MgRuSbO6 [P42nm] by r²SCAN -> field gradient Vzz (Mg) 0.41 ×10²¹ V/m², field gradient's asymmetry (Mg) 0.10, quadrupole coupling size (Mg) 1.97 MHz, highest NQR line (Mg) 0.589 MHz, field gradient Vzz (Ru) 2.10 ×10²¹ V/m², field gradient's asymmetry (Ru) 0.28
Fr2NiH4 [P42/mnm] by r²SCAN -> field gradient Vzz (Fr) 9.09 ×10²¹ V/m², field gradient's asymmetry (Fr) 0.00, field gradient Vzz (Ni) 0.81 ×10²¹ V/m², field gradient's asymmetry (Ni) 0.85, quadrupole coupling size (Ni) 3.19 MHz, highest NQR line (Ni) 1.77 MHz
RbBaBiO4 [I4mm] by r²SCAN -> field gradient Vzz (Rb) -0.12 ×10²¹ V/m², field gradient's asymmetry (Rb) 0.00, quadrupole coupling size (Rb) 0.387 MHz, highest NQR line (Rb) 0.193 MHz, field gradient Vzz (Ba) -4.78 ×10²¹ V/m², field gradient's asymmetry (Ba) 0.00
Dy2Ni2Al [Immm] by r²SCAN -> field gradient Vzz (Ni) 5.09 ×10²¹ V/m², field gradient's asymmetry (Ni) 0.08, quadrupole coupling size (Ni) 20.0 MHz, highest NQR line (Ni) 9.99 MHz, field gradient Vzz (Al) 1.96 ×10²¹ V/m², field gradient's asymmetry (Al) 0.62
Cr2ZrO8 [P-3m1] by r2SCAN+rVV10 -> field gradient Vzz (Cr) -0.71 ×10²¹ V/m², field gradient's asymmetry (Cr) 0.00, quadrupole coupling size (Cr) 2.58 MHz, highest NQR line (Cr) 1.29 MHz, field gradient Vzz (Zr) 2.50 ×10²¹ V/m², field gradient's asymmetry (Zr) 0.00
SrMgZnIn2 [I4mm] by r²SCAN -> field gradient Vzz (Sr) 2.08 ×10²¹ V/m², field gradient's asymmetry (Sr) 0.00, quadrupole coupling size (Sr) 15.3 MHz, highest NQR line (Sr) 2.55 MHz, field gradient Vzz (Mg) -1.05 ×10²¹ V/m², field gradient's asymmetry (Mg) 0.00
WTeSe3Br [P-1] by r2SCAN+rVV10 -> field gradient Vzz (W) -8.65 ×10²¹ V/m², field gradient's asymmetry (W) 0.94, field gradient Vzz (Te) 74.5 ×10²¹ V/m², field gradient's asymmetry (Te) 0.02, field gradient Vzz (Br) 32.7 ×10²¹ V/m², field gradient's asymmetry (Br) 0.20
C13H13ClN2O [P-1] by r2SCAN+rVV10 -> field gradient Vzz (O) -14.3 ×10²¹ V/m², field gradient's asymmetry (O) 0.82, quadrupole coupling size (O) 8.87 MHz, highest NQR line (O) 2.42 MHz, field gradient Vzz (Cl) -1.29 ×10²¹ V/m², field gradient's asymmetry (Cl) 0.73
Mo2MnGaN [P4/mmm] by r²SCAN -> field gradient Vzz (N) 0.97 ×10²¹ V/m², field gradient's asymmetry (N) 0.00, quadrupole coupling size (N) 0.480 MHz, highest NQR line (N) 0.360 MHz
K2Mg5Sn3 [I4/mmm] by r²SCAN -> field gradient Vzz (K) 0.19 ×10²¹ V/m², field gradient's asymmetry (K) 0.00, quadrupole coupling size (K) 0.282 MHz, highest NQR line (K) 0.141 MHz
Mo3Te4Se2 [P-6m2] by r2SCAN+rVV10 -> field gradient Vzz (Se) -11.3 ×10²¹ V/m², field gradient's asymmetry (Se) 0.00
Sc12Co6Bi [Im-3] by r²SCAN -> field gradient Vzz (Sc) -2.59 ×10²¹ V/m², field gradient's asymmetry (Sc) 0.20, quadrupole coupling size (Sc) 13.8 MHz, highest NQR line (Sc) 2.94 MHz, field gradient Vzz (Co) 6.54 ×10²¹ V/m², field gradient's asymmetry (Co) 0.41